Calculated properties

Within r²SCAN+rVV10, Cs3InBi2 [Ibam] is found to have a stiffness coefficient c44 of 3.7 GPa, a stiffness coefficient c55 of 8.2 GPa and a stiffness coefficient c66 of 4.9 GPa.

Within r²SCAN+rVV10, 1T-TiTe2 [P-3m1] is found to have a stiffness coefficient c11 of 84.0 GPa, a stiffness coefficient c12 of 20.4 GPa, a stiffness coefficient c13 of 16.1 GPa, a stiffness coefficient c33 of 33.1 GPa, a stiffness coefficient c44 of 15.5 GPa and a stiffness coefficient c14 of -5.5 GPa.

Zr [Ibam, no. 72] was studied in DFT (r2SCAN), where its stiffness coefficient c11 equals 102 GPa, its stiffness coefficient c12 equals 86.7 GPa, its stiffness coefficient c13 equals 59.9 GPa, its stiffness coefficient c22 equals 127 GPa, its stiffness coefficient c23 equals 62.9 GPa and its stiffness coefficient c33 equals 170 GPa.

Within DFT (r2SCAN), Ag2GeS3 [Cmc21, no. 36] is found to have a stiffness coefficient c11 of 65.6 GPa, a stiffness coefficient c12 of 49.8 GPa, a stiffness coefficient c13 of 40.4 GPa, a stiffness coefficient c22 of 83.9 GPa, a stiffness coefficient c23 of 48.1 GPa and a stiffness coefficient c33 of 89.0 GPa.

Within DFT (r2SCAN), YInGa2S6 [C2/c, no. 15] is found to have a stiffness coefficient c46 of 5.0 GPa.

Within DFT (r2SCAN), MgZrPt2Bi2 [I-42d, no. 122] is found to have a stiffness coefficient c11 of 160 GPa, a stiffness coefficient c12 of 81.3 GPa, a stiffness coefficient c13 of 79.2 GPa, a stiffness coefficient c33 of 162 GPa, a stiffness coefficient c44 of 47.9 GPa and a stiffness coefficient c66 of 42.3 GPa.

Ca2CuAg [Amm2, no. 38] was studied in DFT (r2SCAN), where its stiffness coefficient c11 equals 63.6 GPa, its stiffness coefficient c12 equals 32.6 GPa, its stiffness coefficient c13 equals 31.2 GPa, its stiffness coefficient c22 equals 50.6 GPa, its stiffness coefficient c23 equals 28.4 GPa and its stiffness coefficient c33 equals 58.3 GPa.

Within r²SCAN+U, Co3Se4O10Cl2 [C2/m, no. 12] is found to have a stiffness coefficient c44 of 28.6 GPa, a stiffness coefficient c55 of 27.2 GPa, a stiffness coefficient c66 of 21.3 GPa, a stiffness coefficient c15 of 5.4 GPa, a stiffness coefficient c25 of 6.3 GPa and a stiffness coefficient c35 of 10.4 GPa.

Mg3HgTe4 [P-43m] was studied in r²SCAN+rVV10 and r²SCAN, where its stiffness coefficient c11 equals 49.8 GPa, its stiffness coefficient c12 equals 34.5 GPa and its stiffness coefficient c44 equals 18.6 GPa.

Within DFT (r2SCAN), TiSnO4 [Cm, no. 8] is found to have a stiffness coefficient c44 of 82.3 GPa, a stiffness coefficient c55 of 129 GPa, a stiffness coefficient c66 of 76.0 GPa, a stiffness coefficient c15 of 28.5 GPa, a stiffness coefficient c25 of 67.6 GPa and a stiffness coefficient c35 of 28.1 GPa.

NaSr2CrF8 [P21/c, no. 14] was studied in r²SCAN+U, where its stiffness coefficient c46 equals 4.0 GPa.

Tutton salt K2Zn(SeO4)2·6H2O was studied in DFT (r2SCAN), where its stiffness coefficient c46 equals -0.2 GPa.

Within DFT (r2SCAN), ScTi4N6 [Cmcm] is found to have a stiffness coefficient c44 of 137 GPa, a stiffness coefficient c55 of 136 GPa and a stiffness coefficient c66 of 188 GPa.

La3AgSnS7 [P63] was studied in DFT (r2SCAN), where its stiffness coefficient c11 equals 103 GPa, its stiffness coefficient c12 equals 33.7 GPa, its stiffness coefficient c13 equals 48.5 GPa, its stiffness coefficient c33 equals 80.5 GPa and its stiffness coefficient c44 equals 33.6 GPa.

Ir2Cu [P-3m1] was studied in DFT (r2SCAN), where its stiffness coefficient c11 equals 573 GPa, its stiffness coefficient c12 equals 181 GPa, its stiffness coefficient c13 equals 161 GPa, its stiffness coefficient c33 equals 482 GPa, its stiffness coefficient c44 equals 105 GPa and its stiffness coefficient c14 equals -34.9 GPa.

K-phase YSiO2N [C2/c] was studied in DFT (r2SCAN), where its stiffness coefficient c46 equals 4.3 GPa.